When InGa3Al2As2Sb4 (Cm, No. 8) is calculated with MACE-MPA-0 (machine-learned potential), the volume of the unit cell is 689.4 Å³, the number of formula units Z is 2 and the volume per atom is 28.72 Å³.
We ran rev-vdW-DF2 on Hf5SbTe4 (Amm2, No. 38) and found that its volume of the conventional unit cell (Z = 2) is 467.2 Å³.
When Al2Mo (P4/mmm, No. 123) is calculated with EAM (force field), the unit-cell volume is 65.92 Å³ and the number of atoms in the cell is 3.
When LiIr (P-6m2) is calculated with LDA, the conventional cell volume (2 atoms) is 25.72 Å³.
When Rb2HfBr6 (Fm-3m) is calculated with PBE, the cell volume V is 1325 Å³ and the number of formula units Z is 4.
We ran BEEF-vdW on CoNi5Al9 (R3, No. 146) and found that its volume of the unit cell (hexagonal axes) is 626.6 Å³ and its number of formula units Z is 3.
We ran r2SCAN on RaCaH3 (Pm-3m, No. 221) and found that its unit cell volume (5 atoms) is 92.30 Å³.
We ran PBEsol on marcasite iron ditelluride (Pnnm, No. 58) and found that its unit cell volume is 121.9 Å³ and its number of atoms in the cell is 6.
When SrLaPd6Au4 (Immm) is calculated with PBEsol, the cell volume is 456.4 Å³ and the number of formula units Z is 2.
When Ca4Pd4AsP3 (Fmm2, No. 42) is calculated with r2SCAN, the unit-cell volume is 972.0 Å³ and the number of formula units Z is 4.
We ran PBEsol on ScBSF4 (F-43m, No. 216) and found that its volume of the conventional unit cell (Z = 4) is 316.8 Å³.
We ran PBEsol on CaPd3Si2 (P6/mmm, No. 191) and found that its cell volume V (Z = 1) is 100.3 Å³.